Calculated properties

## BaPdAgSb2 (I-4m2)
r²SCAN+rVV10 results
absorption cross section per particle volume (C_abs/V) for a small sphere immersed in water, 400 to 700 nm: 19 μm²/μm³
absorption cross section per particle volume (C_abs/V) for a small sphere immersed in water, 700 to 1350 nm: 8.4 μm²/μm³